First-principles data

r2SCAN+rVV10 gives CoAlTe3 (11-20) (R3m) (NSP calculation) a surface ionization energy of 4.8 eV.